1. MnCoNi₂B₂ (Fmm2): GGA-PBEsol (remark: another spin order may be lower) total magnetic moment 2.37 μB/formula unit
2. Zr₂WRe₃ (P6₃/mmc): GGA-PBEsol total magnetic moment 0.00 μB/formula unit
3. AlVNb2O8 (Cm): WC (remark: another spin order may be lower) total magnetic moment 2.00 μB/formula unit
4. Dy₂Mn₃Co₇ (P-3m1): r²SCAN (remark: 4f moments left out) total magnetic moment 22.11 μB/formula unit